crystal  space group  system  theory  result
Ge₂SnS₂Se  P3m1, no. 156  -  LDA  softest optical mode frequency at q = 0 (negative if unstable) 65.36 cm⁻¹
MgCN₂  R3̄m, no. 166  +2% uniaxial deformation along [0001]  r²SCAN  softest optical mode frequency at q = 0 (negative if unstable) 254.3 cm⁻¹; phonon thermal conductivity perpendicular to the c-axis at 300 K 24.23 W/(m K)
Sr2BaGa  P4mm  -  r²SCAN  softest optical mode frequency at q = 0 (negative if unstable) 45.86 cm⁻¹
TaTi5Rh2  P-4m2  -  MACE-MPA-0 (machine-learned potential)  softest optical mode frequency at q = 0 (negative if unstable) 86.98 cm⁻¹
scheelite-type ZrSiO₄  -  biaxially strained by +1.6% in the (001) plane  HSE06  softest optical mode frequency at q = 0 (negative if unstable) 198.8 cm⁻¹
NiMnTiHf  P4mm, no. 99  -  MACE-MPA-0 (machine-learned potential)  softest optical mode frequency at q = 0 (negative if unstable) 101.6 cm⁻¹
graphite (C)  P6₃/mmc, no. 194  under uniaxial strain of +2% in the [11̄00] direction, other dimensions fixed  rVV10  softest optical mode frequency at q = 0 (negative if unstable) 53.04 cm⁻¹
SnZn₂AuLa  I4mm, no. 107  -  PET-MAD-S 1.6 (machine-learned potential)  softest optical mode frequency at q = 0 (negative if unstable) 39.44 cm⁻¹